Calculated properties

Compound & Space group & Theory & Remark & Result \\
\hline
LaYO3 & R-3 & LDA & - & unit-cell volume (hexagonal axes, Z = 6) 458.3 Å³; volume per atom 15.28 Å³ \\
Al$_{2}$Rh$_{2}$Ni$_{3}$Ag & P$\bar{4}$m2, #115 & MACE-MPA-0 (machine-learned potential) & - & unit cell volume (Z = 1) 106.0 Å³ \\
Ta$_{6}$Nb & C2/m, #12 & SevenNet-l3i5 (machine-learned potential) & - & unit cell volume 256.5 Å³; number of atoms in the cell 14 \\
Hf2Al2C3 & C2/m & PBEsol & - & cell volume V (Z = 2) 174.5 Å³ \\
BaCaAs$_{2}$ & P$\bar{6}$m2, #187 & BEEF-vdW & - & volume of the unit cell (4 atoms) 129.4 Å³; volume per atom 32.36 Å³ \\
SrAgSb & P6$_{3}$/mmc, #194 & r²SCAN+rVV10 & - & volume of the unit cell (Z = 2) 168.1 Å³; volume per atom 28.02 Å³ \\
MgB$_{2}$C$_{2}$ & P$\bar{3}$m1, #164 & r²SCANh & - & unit cell volume 36.60 Å³; number of formula units Z 1 \\
YCoB$_{4}$ & Cmmm, #65 & r²SCAN & - & unit cell volume (24 atoms) 227.5 Å³ \\
CaAuLi$_{3}$ & I4mm, #107 & r²SCAN & doubtful: two programs disagree under PBEsol & unit cell volume 227.4 Å³; number of formula units Z 2; volume per atom 22.74 Å³ \\
Ir$_{2}$Co$_{3}$Si$_{10}$ & R$\bar{3}$m, #166 & r²SCAN & - & volume of the conventional unit cell (hexagonal axes) 610.8 Å³; number of atoms in the cell 45 \\
Zr$_{3}$RhPd$_{2}$Al$_{3}$ & P$\bar{6}$2m, #189 & PBEsol & - & unit cell volume (Z = 1) 155.0 Å³ \\
RbBrF$_{2}$ & P6$_{3}$/mmc, #194 & r²SCAN & - & volume of the conventional unit cell (Z = 2) 216.2 Å³ \\
Zr$_{5}$Te$_{4}$ & I4/m, #87 & r²SCAN & - & unit-cell volume (Z = 2) 457.9 Å³ \\
CsAgI$_{2}$ & P4/nmm, #129 & PET-MAD-S 1.6 (machine-learned potential) & - & cell volume V 343.8 Å³; number of atoms in the cell 8; volume per atom 42.97 Å³ \\
magnesium sulfate & I4$_{1}$/amd, #141 & PBEsol & - & volume of the conventional unit cell 246.5 Å³; number of atoms in the cell 24; volume per atom 10.27 Å³ \\
Sn3S5Se & P3m1 & PET-OMat-S+D3(BJ) (machine-learned potential) & - & unit cell volume (9 atoms) 208.7 Å³ \\